DFT results

crystal & symmetry & method & result \\
\hline
GeSi5 & P3m1 & GFN1-xTB (tight binding) & unit cell volume 133.9 Å³; number of atoms in the cell 6; volume per atom 22.32 Å³ \\
CsKIn2Cl6 & R3 & WC & unit-cell volume (hexagonal axes) 948.4 Å³; number of formula units Z 3; volume per atom 31.61 Å³ \\
ReS2Br8 & C2/m & r2SCAN+rVV10 & volume of the conventional unit cell 651.2 Å³; number of atoms in the cell 22 \\
Ba5N4 & Cmce & GGA-PBEsol & volume of the conventional unit cell 782.8 Å³; number of atoms in the cell 36 \\
Hg4TeO7 & F-43m & SevenNet-l3i5 (machine-learned potential) & volume of the unit cell 881.6 Å³; number of atoms in the cell 48; volume per atom 18.37 Å³ \\
CuHg3AlO5 & P-3m1 & r2SCAN+rVV10 & conventional cell volume 275.8 Å³; number of atoms in the cell 20 \\
Hf4Pt3Ag & Pm & GGA-PBEsol & unit cell volume (8 atoms) 148.7 Å³; volume per atom 18.58 Å³ \\
TiZrCN & R3m & GGA-PBEsol & unit cell volume (hexagonal axes) 131.4 Å³; number of formula units Z 3; volume per atom 10.95 Å³ \\